Simulation summary

Rb2Na2CdP2 (space group R-3m, No. 166)
functional: r²SCAN+rVV10
distance to the convex hull: 60 meV per atom
cohesive energy: 2.16 eV per atom
ρ: 2.82 g/cm3

CaNiSi2 (space group Cmcm, No. 63)
functional: r2SCAN
λep: 0.42
proportion of the total e-ph coupling strength λ carried by the three lowest-lying branches: 39 %
Tc: 0.48 K
superconducting critical temperature Tc (anisotropic calculation): 0.65 K
McMillan Tc: 0.57 K
Tc^AD: 0.58 K

JBW-type SiO2
functional: r2SCAN
conduction-band effective mass: 0.62 m_0
lab value: SiO2 (amorphous): electron mass = 0.5 m_e (film, tunnelling effective mass, thermally grown thin oxide, Fowler-Nordheim tunnelling)

CsPaTeO6 (space group Imma, No. 74)
functional: r2SCAN
band-gap shift per unit pressure: 21.6 meV/GPa
calculated hydrostatic deformation potential of the gap (dE_g/dlnV): -2.07 eV
calculated rate of change of the minimum vertical gap with the natural logarithm of volume: -2.07 eV
hydrostatic bulk modulus: 95.5 GPa

HfZr2Ir2In3 (space group Amm2, No. 38)
functional: r2SCAN
product of resistivity and electron mean free path along the least favourable axis: 52.8 ×10⁻¹⁶ Ω m²

chalcopyrite CdSiP2, electrons in the conduction band
functional: PBEsol on HSE06 bands + spin-orbit coupling
drift mobility along the a axis at room temperature: 600 cm²/Vs
c-axis drift mobility (300 K): 360 cm²/Vs

Ca2Pd3Bi (space group R-3m, No. 166)
functional: r2SCAN
remark: metallic, and in good metals electrons carry most of the heat
bulk/shear modulus ratio: 2.83
longitudinal speed of sound: 3.94 km/s
S-wave velocity VS: 1.93 km/s
mean sound speed: 2.17 km/s
Debye temperature (ΘD): 233 K
amorphous limit of the lattice thermal conductivity: 0.57 W/m·K

CaCuNiTe3 (space group P3)
functional: r2SCAN
highest magnetic moment on any atom: 0.52 μ_B
magnetization: 0.02 T
abs(P(EF)): 20 %

NaCuZrSeS2 (space group Cmcm, No. 63)
functional: r2SCAN
electron effective mass along [100]: 0.31 m_0
electron effective mass along [010]: 5.8 m_0
electron effective mass along c: 6.5 m_0

TiSnPtSe6 (space group P312)
functional: SCAN+rVV10
enthalpy of formation: -0.64 eV per atom

Hg3ZrSe2Br6 (space group P21/c, No. 14)
functional: r²SCAN+rVV10
elastic stiffness constant C46: -4.0 GPa

Sr6SnO8 (space group Fm-3m, No. 225), element: O
functional: r²SCAN, with a core hole
mean O 1s BE (with core hole): 527.40 eV
largest O 1s core-level shift between any two sites: 0.07 eV